Calculated properties

1. YPd3Bi3 [Cmcm]: r2SCAN+rVV10 unit-cell volume 622.7 Å³, number of atoms in the cell 28, volume per atom 22.24 Å³
2. F4 H1 K1 O1 Te1 [P2_1, no. 4]: r2SCAN unit cell volume (Z = 2) 246.7 Å³
3. cesium hexafluoroplatinate(IV) [P-3m1, no. 164]: PET-MAD-S 1.6 (machine-learned potential) volume of the conventional unit cell (Z = 1) 168.3 Å³
4. N2 Ta1 V1 [P-6, no. 174]: PBE conventional cell volume (Z = 3) 125.7 Å³, volume per atom 10.47 Å³
5. B2 CoAl [Pm-3m]: TM volume of the unit cell (2 atoms) 22.40 Å³
6. Cu3 Li2 Lu4 Y1 [P4/mmm, no. 123]: r2SCAN cell volume 211.1 Å³, number of atoms in the cell 10
7. A15 Zr3Au: EAM (force field) unit-cell volume (Z = 2) 183.9 Å³
8. Br6 Cs1 Pb2 Rb1 [P4/mmm, no. 123]: PBE unit cell volume 861.5 Å³, number of formula units Z 2